DFT results

compound & symmetry & system & theory & result \\
\hline
monoclinic HgGe(PO4)2 & C2/m, no. 12 & (010) surface & r2SCAN & E_surf 0.64 J m-2 \\
rhombohedral intermetallic Sc4CoNi2Zn & R-3m, no. 166 & - & r2SCAN & Fermi-level DOS projected onto Sc 3d orbitals (per eV per Sc atom) 0.51; Fermi-level DOS projected onto Co 3d orbitals (per eV per Co atom) 0.32; Fermi-level DOS projected onto Ni 3d orbitals (per eV per Ni atom) 0.42; Fermi-level DOS projected onto Zn 3d orbitals (per eV per Zn atom) 0.013 \\